Computed values

With r²SCAN+rVV10, we obtain for La$_{3}$BiSe$_{3}$ in R3c a formation energy per atom of -2.04 eV atom⁻¹.